Computed values

Sn4Te2S3Se3 (space group No. 156) was studied in rVV10, where its enthalpy of formation equals -0.29 eV atom⁻¹.

Within r2SCAN+rVV10, C15H11NOS2 (space group No. 2) is found to have an electron DOS mass mde of 6.2 m0, an effective density of states in the conduction band at 300 K of 3.9e+20 cm⁻³, a splitting between the lowest and second-lowest conduction bands of 0.03 eV, a hole effective mass mh* of 3.2 m0, a mh* (DOS) of 6.7 m0 and an effective valence band density of states (300 K) of 4.3e+20 cm⁻³.

Within r2SCAN, KNdPdO3 (space group No. 12) is found to have a mean Bader effective charge QB of K of 0.82 e, a mean Bader effective charge QB of Nd of 2.16 e, a mean Bader effective charge QB of Pd of 0.75 e and a mean Bader effective charge QB of O of -1.24 e.

Sr2Zn2In2Al3Ga (space group No. 5) was studied in PET-OMat-S (machine-learned potential) (remark: without LO-TO splitting), where its highest phonon wavenumber at q = 0 (without LO–TO splitting) equals 302 cm⁻¹.

HfAgSi (space group No. 187) was studied in HSE06, where its mean density of states in a window of roughly ±0.2 eV centred on EF equals 0.328 states/eV per atom and its average Fermi velocity equals 4.504 10⁵ m/s.

Mn4Rh4Ir3PtSi4 (space group No. 215) was studied in HISS, where its magnetic moment per atom equals 1.32 Bohr magnetons per atom.

HgP2 (space group No. 33) (absolute temperature 600 K) was studied in r2SCAN, where its lattice thermal conductivity κL equals 0.87 W/m·K, its lattice thermal conductivity without isotope scattering equals 0.87 W/m·K, its lattice contribution to the thermal conductivity with 100 nm grains equals 0.62 W/m·K, its lattice component of thermal diffusivity equals 0.50 mm²/s, its isochoric heat capacity Cv equals 1.74 MJ/(m³ K) and its heat-capacity-weighted phonon–phonon linewidth in per cent of frequency equals 5.1.

C10H12BrNO3S (space group P21) was studied in r2SCAN+rVV10, where its electron effective mass along b equals 5.6 m0 and its me* along a equals 22 m0.

Cs3Sr2SnBr9 (space group No. 164) was studied in r2SCAN+rVV10, where its conduction-band effective mass equals 0.69 m0.

Within r2SCAN+rVV10, MgZrSe3 (space group No. 11) (absolute temperature 600 K) is found to have a lattice thermal conductivity κL of 1.3 W/m·K, a lattice thermal conductivity without isotope scattering of 1.3 W/m·K, a lattice contribution to the thermal conductivity with 100 nm grains of 1.1 W/m·K, a lattice component of thermal diffusivity of 0.76 mm²/s, an isochoric heat capacity Cv of 1.70 MJ/(m³ K) and a heat-capacity-weighted phonon–phonon linewidth in per cent of frequency of 6.1.

Within r2SCAN+rVV10, La2SnSb (space group No. 63) is found to have an Im ε_inter at ħω = 3 eV of 13 and an Im ε_inter at ħω = 5 eV of 9.1.

Within r2SCAN, BaAuSi (space group P-6m2) is found to have an electric field gradient Vzz at Ba of -11.8 ×10²¹ V/m², a Ba quadrupolar asymmetry parameter ηQ of 0.00, an unsigned quadrupole coupling constant (QCC) of Ba of 67.3 MHz, a highest Ba NQR frequency of 33.6 MHz, an electric field gradient Vzz at Si of -2.07 ×10²¹ V/m² and a Si quadrupolar asymmetry parameter ηQ of 0.00.

the junction between Si and SiGe (Ge fraction 0.21875), pseudomorphic on Si0.5Ge0.5(001) was studied in HSE06 + spin-orbit coupling, where its conduction-band edge of Si0.78125Ge0.21875 above that of Si equals 0.180 eV, its valence-band edge of Si above that of Si0.78125Ge0.21875 equals -0.103 eV, its computed band gap of Si equals 0.793 eV and its computed band gap of Si0.78125Ge0.21875 equals 0.870 eV.

CsHf2(AsO4)3 (space group No. 167) was studied in r2SCAN, where its conduction-band effective mass equals 0.57 m0.

Within r2SCAN+U, SrCoSeO6 (space group No. 5) is found to have a θCW of 3.2 K.

Within r2SCAN, a (010)-oriented Sc2Fe2CSn2 surface (space group No. 12) (8.4-Å-thick slab) is found to have a magnetic moment per atom of 0.64 Bohr magnetons per atom.

A Ga-site vacancy (VGa) in ZnGa3ON3 (space group No. 1) (crystallographic site 1a located at 0.5, 0.0, 0.51) was studied in HSE06 (remark: further charges may be stable), where its (3+/+) transition level above the valence band equals 0.95 eV, its (3+/+) transition level below the conduction band equals 1.66 eV, its (+/-) transition level above the valence band equals 1.54 eV, its (+/-) transition level below the conduction band equals 1.07 eV, its (-/2-) double acceptor level above the valence band equals 2.03 eV and its (-/2-) double acceptor level below the conduction band equals 0.58 eV.

Within r2SCAN+rVV10, ZrRh2SnSb2 (space group No. 111) is found to have a G of 44 GPa and an E of 118 GPa.

Within r2SCAN, ScAlF6 (space group No. 225) is found to have a bulk modulus B0 of 115 GPa.

BaBi2F12 (space group No. 2) was studied in r2SCAN+rVV10, where its G equals 17.3 GPa, its E equals 43.4 GPa, its Poisson ratio equals 0.25, its theoretical density equals 6.05 g/cm^3, its bulk modulus under hydrostatic loading equals 29.0 GPa and its elastic anisotropy (universal index) equals 0.51.

Within r2SCAN, DyGa3 (space group No. 194) is found to have a DOS(EF) of 0.21 per eV per atom.

Within r2SCAN+rVV10, NiSi(001)/PbTe(100) is found to have a shortest film–substrate distance of 2.63 Å.

Within SG4, Nb2VRh (space group No. 123) is found to have a frequency of the lowest Γ-point optical mode (negative values denote imaginary frequencies) of 128.2 cm⁻¹.

Within LAK, CaZr2TeO8 (space group No. 65) (remark: doubtful: it includes the strain energy of another functional's geometry) is found to have an enthalpy of formation of -2.90 eV atom⁻¹.